- HfZrTiNiPd₃As₄ (Pm): r2SCAN meta-GGA cell volume 188.0 Å³, number of atoms in the cell 11
- Hf₂ZrTi₂N₅ (Cm): GGA-PBE cell volume 220.9 Å³, number of atoms in the cell 20